Computed values

crystal, symmetry, case, functional, result
SnZrO4, Cmmm, bismuth on the tin site (Bi_Sn), "r²SCAN, against HSE06's band edges", donor CTL below the CB minimum 1.77 eV; acceptor level above the VBM 2.13 eV; depth of the defect's deepest level from the nearer band edge 1.77 eV
BiRhS, P2_13, -, PBEsol, ΔE_f -0.5 eV per atom